Calculated properties

1. MnWMoO₆ (No. 7): DFT-HSE06 theoretical Eg^dir 1.37 eV